Calculations on ZnCoPuO6 (zinc cobalt plutonium oxide) [#163] with r2SCAN+U yield a magnetic moment of 0.11 μB/atom.
Calculations on BaCoSi2 (barium cobalt silicide) [#59] with r2SCAN yield a Ba 5p PDOS per atom integrated over occupied states of 5.9, a normalized first moment of the occupied Ba 5p projected density of states about EF of -13.64 eV, a Co 3d PDOS per atom integrated over occupied states of 8.1, a normalized first moment of the occupied Co 3d projected density of states about EF of -1.80 eV, a Si 3p PDOS per atom integrated over occupied states of 3.2 and a normalized first moment of the occupied Si 3p projected density of states about EF of -3.57 eV.
With PBE0, we obtain for S on O's site next to Si on Ga's site in β-Ga2O3 [C2/m] (remark: S_O–Si_Ga(+7) may not be converged; S_O–Si_Ga(+5) has rearranged away from the named sites; S_O–Si_Ga(+5) may not be converged; the host may rearrange around S_O–Si_Ga(+5); the host may rearrange around S_O–Si_Ga(+7)) an E(5+/7+) - E_VBM of 0.84 eV.
Calculations on Li on Zn's site in Zn5Te4S [Imm2] (site 2a at 0 0 0) with DD-RSH-CAM yield an E(-/0) - E_VBM of 0.05 eV and an E_CBM - E(-/0) of 2.31 eV.
Calculations on Zr2AlSi2 (zirconium aluminum silicide) [#15] with r2SCAN yield a free-carrier plasma energy without interband screening of 3.96 eV, a minimum unscreened plasma energy over polarizations of 3.74 eV, a lowest volume plasmon energy Ep of 17.69 eV, a solar absorptance αs (opaque) of 44 %, a VLT (10 nm film) of 24 % and a width of the hyperbolic frequency range of 0.00 eV.
With r2SCAN + SOC, we obtain for electrons in the conduction band of ferruccite (NaBF4) a largest ratio of power factor to scattering time at 300 K of 3.3 ×10¹⁰ W/(m K² s), a largest ratio of power factor to scattering time at 600 K of 9.3 ×10¹⁰ W/(m K² s) and a largest ratio of power factor to scattering time at 900 K of 17 ×10¹⁰ W/(m K² s).
Calculations on K2ZnAt4O12·2H2O [#5] with r2SCAN yield a mean atoms-in-molecules (AIM) charge on K of 0.86 e, a mean atoms-in-molecules (AIM) charge on Zn of 1.44 e, a mean atoms-in-molecules (AIM) charge on At of 2.72 e, a mean atoms-in-molecules (AIM) charge on O of -1.19 e and a mean atoms-in-molecules (AIM) charge on H of 0.66 e.
Calculations on LaAuZn11 [C2/m] with r2SCAN yield a N(EF) including spin-orbit coupling of 0.25 per eV per atom.
With r2SCAN+U, we obtain for CaFeO(AsO4) [P212121] a computed energy gap of 2.37 eV.
With r2SCAN, we obtain for YOF [#14] a ∂Eg/∂p of 25.8 meV/GPa, a computed band-gap deformation potential dE_g/d ln V of -3.29 eV, a computed direct band gap deformation potential ∂Eg,dir/∂ln V of -3.55 eV and a bulk modulus B of 127 GPa.
Calculations on Sr3CaZn intermetallic [#12] with r2SCAN yield a saturation magnetic polarisation Js of 0.005 T and a spin polarization at EF of 9 %.
Calculations on ternesite (Ca5Si2O8(SO4)) with r2SCAN yield a static relative permittivity of 8.6.
With r2SCAN, we obtain for Sr2AgSn3 intermetallic [#25] an Ag-site Vzz of 11.4 ×10²¹ V/m² and an Ag-site field-gradient asymmetry parameter of 0.51.
With r2SCAN+rVV10 shifted to the HSE06 gap, we obtain for KCaScBr6 [P-31c] an ordinary index no at 589 nm (E ⊥ c) of 1.81 and an index of refraction along c at a wavelength of 589 nm of 1.80.
With HISS, we obtain for Cs2In2(Te4O10)(TeO3)2 [#2] (r²SCAN-relaxed geometry) a computed energy gap of 4.91 eV.
Calculations on KBa2P5O15 [#7] with r2SCAN yield a formation enthalpy of -2.67 eV atom⁻¹.
Calculations on Li3Y3ZrTe8 (lithium yttrium zirconium telluride) [#166] with r2SCAN+rVV10 yield a ΔE_hull of 18 meV atom⁻¹, an energy of cohesion of 4.35 eV atom⁻¹, a crystal density of 5.24 g/cm3 and a heat of formation with spin-orbit effects included of -1.411 eV atom⁻¹.
Calculations on Ho2Au2Sn intermetallic [#136] with r2SCAN yield a Sn 5p PDOS per atom integrated over occupied states of 3.0 and a normalized first moment of the occupied Sn 5p projected density of states about EF of -2.79 eV.
Calculations on CaZnSe2 (calcium zinc selenide) [#122] with PBEsol yield a computed energy gap of 1.56 eV.
Calculations on RbPaTiO5 (rubidium protactinium titanium oxide) [#15] with r2SCAN yield a Ti 3d PDOS per atom integrated over occupied states of 2.0, a normalized first moment of the occupied Ti 3d projected density of states about the VBM of -2.32 eV, an O 2p PDOS per atom integrated over occupied states of 4.8 and a normalized first moment of the occupied O 2p projected density of states about the VBM of -1.74 eV.
Calculations on Mg4Rh intermetallic [#87] with r2SCAN yield a Mg-site Vzz of 1.24 ×10²¹ V/m², a Mg-site field-gradient asymmetry parameter of 0.29, a Mg quadrupolar coupling magnitude of 5.98 MHz, a highest nuclear quadrupole resonance frequency of magnesium of 1.76 MHz, a Rh-site Vzz of -1.53 ×10²¹ V/m² and a Rh-site field-gradient asymmetry parameter of 0.00.
Calculations on C26H24CoN10O4S4 [#2] with r2SCAN+rVV10 yield a hole eff. mass (7° from [1−10]) of 4.9 m0 and a hole eff. mass (5° from [110]) of 30 m0.
Calculations on the CaIn2P2(10-10) [P63/mmc]/SrIn2P2(10-10) [P63/mmc] heterojunction with r2SCAN+rVV10 with HSE06 band edges yield a valence-band offset (CaIn2P2 minus SrIn2P2) of 0.0426 eV and a conduction-band offset (CaIn2P2 minus SrIn2P2) of 0.182 eV.
With r2SCAN+U+rVV10, we obtain for Rb3AgMn2Cl9 (rubidium silver manganese chloride) [#164] a μ_Ag of -0.19 μ_B and a μ_Mn of 4.29 μ_B.